Compound; Symmetry; Functional; Result
CuIrNbNi4Te2; C2/m; DFT (r2SCAN); "cell volume (Z = 4) 566.3 Å³; volume per atom 15.73 Å³"
hexagonal Sb2Te; -; BEEF-vdW; volume of the unit cell (9 atoms) 307.9 Å³
CsPbBr3 (cesium lead bromide); Cmcm; r²SCAN+D3(BJ); "cell volume V 751.2 Å³; number of formula units Z 4; volume per atom 37.56 Å³"
Ga2PdSc4Zn; R-3m; DFT-PBEsol; "volume of the unit cell (hexagonal axes) 431.3 Å³; number of atoms in the cell 24"